Compound & Symmetry & Functional & Result \\
\hline
monoclinic Fe2SnF6 & C2/m, monoclinic & PBEsol & volume of the unit cell 249.5 Å³; number of formula units Z 2 \\
triclinic Ga2IrO5 & P-1, triclinic & r2SCAN & volume of the unit cell 360.6 Å³; number of formula units Z 4 \\
cubic La3YAl4O12 & Im-3m, cubic & PBE & volume of the unit cell (40 atoms) 436.4 Å³ \\
orthorhombic NbSn2 & Fddd, orthorhombic & PBEsol & volume of the unit cell (Z = 16) 1052 Å³ \\
monoclinic Mg2NbPb & C2/m, monoclinic & SevenNet-0 (machine-learned potential) & volume of the unit cell (Z = 2) 170.0 Å³; volume per atom 21.25 Å³ \\
hexagonal HoHS & P-6m2, hexagonal & r2SCAN & volume of the unit cell (3 atoms) 44.31 Å³ \\
rhombohedral LiAuH2 & R-3m, rhombohedral & HSE06 & volume of the unit cell (hexagonal axes, Z = 3) 129.4 Å³ \\
trigonal BiGaSO6 & P312, trigonal & PBEsol & volume of the unit cell 101.5 Å³; number of atoms in the cell 9 \\
tetragonal CdZnTe2 & P-4m2, tetragonal & PET-OMAD-S (machine-learned potential) & volume of the unit cell 124.1 Å³; number of formula units Z 1 \\
orthorhombic Rh5Al2As & Pbam, orthorhombic & r2SCAN & volume of the unit cell (16 atoms) 219.4 Å³ \\
6H-PbI2 & P3m1 & r2SCAN+rVV10 & volume of the unit cell (Z = 3) 381.6 Å³; volume per atom 42.40 Å³ \\
hexagonal CaCuP & P63/mmc, hexagonal & revPBE+D3(BJ) & volume of the unit cell 104.7 Å³; number of atoms in the cell 6 \\
monoclinic K2Mn3V2O8(OH)2 & C2/m, monoclinic & r2SCAN+U & volume of the unit cell 483.0 Å³; number of formula units Z 2 \\
rhombohedral CuAuO2 & R-3m, rhombohedral & r2SCAN & volume of the unit cell (hexagonal axes, Z = 3) 170.3 Å³ \\
trigonal Ta3VN2 & P3m1, trigonal & r2SCAN & volume of the unit cell (Z = 1) 76.05 Å³ \\
LiGdF4 & I41/a & r2SCAN+D3 & volume of the unit cell 293.8 Å³; number of formula units Z 4; volume per atom 12.24 Å³ \\